Q: What does r²SCAN give for a randomly substituted solid solution of Ag0.746Pt0.254 (space group Fm-3m)?
A: The mixing energy is -21.7 meV/atom, the interaction parameter is -0.114 eV per shared site, the density is 12.98 g/cm³ and the volume above Vegard's law is -0.8 %.

Q: What does GGA-PBEsol give for ScPd2Ag (space group P4/mmm) (remark: without LO-TO splitting)?
A: The top optical phonon is 218 cm⁻¹.

Q: What does r²SCAN give for ZrB2 on BP(001)?
A: The interface energy is 2.69 J/m².

Task: estimate the r²SCAN result for Ba6Mg5Ag (space group Cmmm).
Answer: mean Bader basin volume (Ba) 35.7 Å³, mean Bader basin volume (Mg) 45.6 Å³ and mean Bader basin volume (Ag) 44.7 Å³